Calculated properties

When cuprous ferrite (#119) is calculated with r²SCAN, the cell volume (8 atoms) is 111.5 Å³.